Simulation summary

F4 Mn1 Rb2 [I4/mmm]
functional: HISS
magnetic moment per formula unit: 0.00 μB

Co2 Fe1 Ni3 [P4mm]
functional: DFT (PBEsol)
remark: another spin order may be lower
net magnetic moment: 7.65 μB/formula unit

NiAu2(NH3)2(CN)4 [C2/c]
functional: r2SCAN+rVV10
net magnetic moment: 0.00 μB/formula unit

Ba1 Cl3 Cs1 [P4/nmm]
functional: r2SCAN+rVV10
magnetic moment per formula unit: 0.00 μB

Ca3 Pb1 Se4 [R-3m]
functional: r2SCAN+rVV10
total moment μ_tot: 0.00 μB per formula unit

Al1 H6 O6 P3 [R-3]
functional: DFT (r2SCAN)
magnetic moment: 0.00 μB per formula unit

defect pyrochlore AgSbO3
functional: DFT (r2SCAN)
magnetic moment: 0.00 μB/formula unit

C3 Cr1 Ta2 [P-3m1]
functional: DFT (r2SCAN)
remark: another spin order may be lower
total spin moment: 2.11 μB per formula unit

YMn4Al8 [I4/mmm]
functional: DFT (r2SCAN)
magnetic moment: 0.00 μB/formula unit

Bi2 S1 Se2 [Pnma]
functional: r2SCAN+D4
magnetic moment: 0.00 μB/formula unit

Cd2 Cs2 S1 Te2 [C2/m]
functional: r2SCAN+rVV10
magnetic moment: 0.00 μB/formula unit

Ge1 O4 Ti1 [I41/a]
functional: DFT (r2SCAN)
net magnetic moment: 0.00 μB per formula unit

MoI2 [Cmce]
functional: r2SCAN+rVV10
total magnetic moment: 0.00 μB per formula unit

H8 Lu1 Rh3 [Pm-3m]
functional: DFT (r2SCAN)
magnetic moment per formula unit: 0.00 μB

MgCoO2 [P3m1]
functional: revPBE
remark: not the ground state
magnetic moment: 3.0 μB/formula unit

GdBi3O4Cl4 [Pmm2]
functional: r2SCAN+rVV10
net magnetic moment per f.u.: 0.00 Bohr magnetons